La₆PdZn₂ (P6̄2m) was studied in r²SCAN, where its resistivity times mean free path along worst axis equals 35.0 ×10⁻¹⁶ Ω m² and its spin polarisation of current equals 9 %.

C4AF (Pnma) was studied in r²SCAN+U, where its distance to the next valence band of its spin equals 0.00 eV.

Au₆Sn₂Sb (C2/m) was studied in r²SCAN, where its permittivity at 633 nm (ε1) equals -17 and its permittivity at 633 nm (ε2) equals 23.

Within r²SCAN+SOC, Ce₂CdN₂Se₂ (P4₂/nmc) is found to have a valence spin splitting of 0.00 meV, a valence spin splitting coefficient α of 0.00 eV Å, a conduction spin splitting of 0.00 meV and a conduction spin splitting coefficient α of 0.00 eV Å.

Fr₃Os₂O₈ (R3̄m) was studied in r²SCAN, where its resistivity times mean free path along worst axis equals 142 ×10⁻¹⁶ Ω m² and its spin polarisation of current equals 100 %.

Mg₄In₄Ga (I4/mmm) was studied in r²SCAN, where its unscreened plasma energy of free electrons equals 7.50 eV, its least unscreened plasma energy over polarisations equals 7.38 eV, its lowest plasmon equals 11.64 eV, its plasmonic quality −ε1/ε2 at 633 nm equals 2.2, its sunlight absorbed by an opaque piece equals 12 % and its daylight through a 10 nm film equals 15 %.

RbLiCdCl₄ (P2₁/m) was studied in r²SCAN+rVV10, where its hole mass (along b) equals 0.75 m_e, its hole mass (at 2° from a) equals 5.0 m_e and its hole mass (at 2° from the normal to the ab plane) equals 32 m_e.

Na₃Ca₂NpS₆ (C2/m) was studied in r²SCAN, where its mean Bader basin volume (Na) equals 9.5 Å³, its mean Bader basin volume (Ca) equals 13.2 Å³, its mean Bader basin volume (Np) equals 18.1 Å³ and its mean Bader basin volume (S) equals 33.6 Å³.

Ba2NbWO6 (Fm-3m) was studied in r²SCAN+U, where its electrons per atom (filled shells, O 2p) equals 5.0 and its band centre from the valence band top (filled shells, O 2p) equals -4.64 eV.

Within r²SCAN shifted to the HSE06 gap, NaInS₂ (R3̄m) is found to have a refractive index at 589 nm (across c) of 2.49 and a refractive index at 589 nm (along c) of 2.37.

IrInGe (P4/nmm) was studied in r²SCAN, where its mean Bader basin volume (Ir) equals 23.1 Å³, its mean Bader basin volume (In) equals 19.2 Å³ and its mean Bader basin volume (Ge) equals 15.1 Å³.

Sr₃CaMn₂FeO₁₀ (I4mm) was studied in r²SCAN+U, where its electrons per atom (filled shells, Mn 3d) equals 4.8, its band centre from the Fermi level (filled shells, Mn 3d) equals -4.36 eV, its electrons per atom (filled shells, Fe 3d) equals 5.6, its band centre from the Fermi level (filled shells, Fe 3d) equals -5.95 eV, its electrons per atom (filled shells, O 2p) equals 5.1 and its band centre from the Fermi level (filled shells, O 2p) equals -2.56 eV.